tetragonal Hf2IrSi2 (P4/mbm, No. 127) by PET-OMat-S (machine-learned potential) => conventional cell volume (Z = 2) 164.0 Å³